GGA-PBEsol gives TiCu2Al (space group F-43m) a conventional cell volume of 212.3 Å³ and a number of formula units Z of 4.
GGA-PBEsol predicts that marcasite-type ruthenium dinitride has a conventional cell volume (Z = 2) of 52.73 Å³.
GGA-PBEsol predicts that In4P2AsSb (space group P3m1) has a conventional cell volume of 226.0 Å³ and a number of atoms in the cell of 8.
MS-PBEl gives AgCuGa2Te2Se2 (space group C2) a conventional cell volume (16 atoms) of 421.4 Å³.